Compound  Method  Remark  Vibrational entropy at 300 K [k_B per atom]  Zero-point energy [meV/atom]
amorphous Co60Fe21Nb12Ta7  r2SCAN  a learned potential made the glass  3.79  34.0
a-HfO2-Al2O3-SiO2 (32.5 mol% SiO2 and 20.5 mol% Al2O3, balance HfO2)  r2SCAN+rVV10  a learned potential made the glass  1.96  85.1
a-In2O3-ZnO-Al2O3 (40.7 mol% In2O3 and 7.4 mol% Al2O3, balance ZnO)  r2SCAN+rVV10  a learned potential made the glass  2.67  62.0
a-Si0.3333O0.6667  r2SCAN+rVV10  a learned potential made the glass  1.66  105
Al18Ni54Pt28 amorphous alloy  r2SCAN  a learned potential made the glass; some cells are partly ordered  3.96  34.2
a-C0.59H0.32Si0.09 (2.151 g/cc)  r2SCAN+rVV10  a learned potential made the glass  0.744  200
a-TiO2-Ga2O3-SiO2 (20 mol% SiO2 and 17.6 mol% Ga2O3, balance TiO2)  r2SCAN+rVV10  a learned potential made the glass  2.07  79.5
a-SnO2-ZnO-MgO (27 mol% ZnO and 16 mol% MgO, balance SnO2)  r2SCAN+rVV10  a learned potential made the glass  2.42  66.6